First-principles data

Cs2AsH [Cmcm, #63] was studied in r2SCAN+rVV10, where its shear modulus equals 3.8 GPa, its Young's modulus equals 10.2 GPa, its Poisson ratio equals 0.35, its density equals 3.54 g/cm³, its hydrostatic bulk modulus equals 11.1 GPa and its universal anisotropy index equals 0.81.
Within HSE06 with spin–orbit coupling, the AlxGa1−xN (x = 0.375)/InxGa1−xN (x = 0.25) interface, coherently strained to (0001)-oriented ZnO is found to have an electron barrier from the first layer into the second of -0.984 eV, a theoretical first layer's gap of 3.634 eV and a theoretical second layer's gap of 2.291 eV.